First-principles data

Within r²SCAN, La2Zn2SbAsO2 in P4mm is found to have a constant-volume heat capacity at 50 K of 64.0 J/(mol K), a constant-volume heat capacity at 100 K of 123.2 J/(mol K), a constant-volume heat capacity at 200 K of 168.8 J/(mol K), a constant-volume heat capacity at 298 K of 183.2 J/(mol K), a constant-volume heat capacity at 600 K of 195.2 J/(mol K) and a constant-volume heat capacity at 1000 K of 197.6 J/(mol K).

Within r²SCAN, europium stannate pyrochlore (Eu2Sn2O7) is found to have a constant-volume heat capacity at 50 K of 34 J/(mol K), a constant-volume heat capacity at 100 K of 94 J/(mol K), a constant-volume heat capacity at 200 K of 175 J/(mol K), a constant-volume heat capacity at 298 K of 217 J/(mol K), a constant-volume heat capacity at 600 K of 256 J/(mol K) and a constant-volume heat capacity at 1000 K of 267 J/(mol K).

Within r²SCAN+U, MnInO3 in P63cm is found to have a constant-volume heat capacity at 50 K of 13.5 J/(mol K), a constant-volume heat capacity at 100 K of 37.5 J/(mol K), a constant-volume heat capacity at 200 K of 76.5 J/(mol K), a constant-volume heat capacity at 298 K of 97.0 J/(mol K), a constant-volume heat capacity at 600 K of 116.5 J/(mol K) and a constant-volume heat capacity at 1000 K of 121.5 J/(mol K).

Within r²SCAN+rVV10, monoclinic Sr$_{3}$Al$_{2}$As$_{4}$ in C2/c is found to have a constant-volume heat capacity at 50 K of 74.7 J/(mol K), a constant-volume heat capacity at 100 K of 145.8 J/(mol K), a constant-volume heat capacity at 200 K of 195.3 J/(mol K), a constant-volume heat capacity at 298 K of 210.6 J/(mol K), a constant-volume heat capacity at 600 K of 220.5 J/(mol K) and a constant-volume heat capacity at 1000 K of 223.2 J/(mol K).

Within r²SCAN+U, trigonal SrCrAsO$_{6}$ in P312 is found to have a constant-volume heat capacity at 50 K of 26.1 J/(mol K), a constant-volume heat capacity at 100 K of 63.9 J/(mol K), a constant-volume heat capacity at 200 K of 124.2 J/(mol K), a constant-volume heat capacity at 298 K of 162.0 J/(mol K), a constant-volume heat capacity at 600 K of 204.3 J/(mol K) and a constant-volume heat capacity at 1000 K of 216.9 J/(mol K).

Within r²SCAN, V3S in I-42m is found to have a constant-volume heat capacity at 50 K of 9.6 J/(mol K), a constant-volume heat capacity at 100 K of 39.6 J/(mol K), a constant-volume heat capacity at 200 K of 74.4 J/(mol K), a constant-volume heat capacity at 298 K of 86.8 J/(mol K), a constant-volume heat capacity at 600 K of 96.4 J/(mol K) and a constant-volume heat capacity at 1000 K of 98.4 J/(mol K).

Within r²SCAN, orthorhombic Sr$_{2}$LaNbN$_{4}$ in Pmn2$_{1}$ is found to have a constant-volume heat capacity at 50 K of 38.4 J/(mol K), a constant-volume heat capacity at 100 K of 84.0 J/(mol K), a constant-volume heat capacity at 200 K of 136.8 J/(mol K), a constant-volume heat capacity at 298 K of 162.4 J/(mol K), a constant-volume heat capacity at 600 K of 188.0 J/(mol K) and a constant-volume heat capacity at 1000 K of 195.2 J/(mol K).

Within r²SCAN, MoAl3 in C2/m is found to have a constant-volume heat capacity at 50 K of 8.0 J/(mol K), a constant-volume heat capacity at 100 K of 36.0 J/(mol K), a constant-volume heat capacity at 200 K of 72.8 J/(mol K), a constant-volume heat capacity at 298 K of 86.0 J/(mol K), a constant-volume heat capacity at 600 K of 96.0 J/(mol K) and a constant-volume heat capacity at 1000 K of 98.4 J/(mol K).

cubic PrHg in Pm$\bar{3}$m was studied in r²SCAN, where its constant-volume heat capacity at 50 K equals 36.4 J/(mol K), its constant-volume heat capacity at 100 K equals 45.6 J/(mol K), its constant-volume heat capacity at 200 K equals 48.8 J/(mol K), its constant-volume heat capacity at 298 K equals 49.4 J/(mol K), its constant-volume heat capacity at 600 K equals 49.8 J/(mol K) and its constant-volume heat capacity at 1000 K equals 49.8 J/(mol K).

Within r²SCAN, orthorhombic Na$_{2}$PtO$_{2}$ in Immm is found to have a constant-volume heat capacity at 50 K of 19.5 J/(mol K), a constant-volume heat capacity at 100 K of 50.5 J/(mol K), a constant-volume heat capacity at 200 K of 86.5 J/(mol K), a constant-volume heat capacity at 298 K of 103.0 J/(mol K), a constant-volume heat capacity at 600 K of 118.5 J/(mol K) and a constant-volume heat capacity at 1000 K of 122.5 J/(mol K).

Within r²SCAN, tetragonal PdB$_{2}$O$_{4}$ in I$\bar{4}$2d is found to have a constant-volume heat capacity at 50 K of 7.0 J/(mol K), a constant-volume heat capacity at 100 K of 24.5 J/(mol K), a constant-volume heat capacity at 200 K of 60.2 J/(mol K), a constant-volume heat capacity at 298 K of 91.0 J/(mol K), a constant-volume heat capacity at 600 K of 141.4 J/(mol K) and a constant-volume heat capacity at 1000 K of 161.0 J/(mol K).

Mg2NbN3 in C2/c was studied in r²SCAN, where its constant-volume heat capacity at 50 K equals 7.8 J/(mol K), its constant-volume heat capacity at 100 K equals 31.8 J/(mol K), its constant-volume heat capacity at 200 K equals 79.8 J/(mol K), its constant-volume heat capacity at 298 K equals 107.4 J/(mol K), its constant-volume heat capacity at 600 K equals 136.2 J/(mol K) and its constant-volume heat capacity at 1000 K equals 144.6 J/(mol K).